Computed values

r2SCAN+rVV10 predicts that RbRe3Br10 (space group C2/m) has an electrons per atom (filled shells, Rb 4p) of 6.0, a band centre from the valence band top (filled shells, Rb 4p) of -9.78 eV, an electrons per atom (filled shells, Re 5d) of 5.4, a band centre from the valence band top (filled shells, Re 5d) of -3.26 eV, an electrons per atom (filled shells, Br 4p) of 5.3 and a band centre from the valence band top (filled shells, Br 4p) of -2.64 eV.